monoclinic BiIn2CrS6 [#11] by r²SCAN+rVV10 -> exfoliation energy without relaxing the layer 89.3 meV/Å², layer spacing in the crystal 9.87 Å, shortest contact between layers 3.11 Å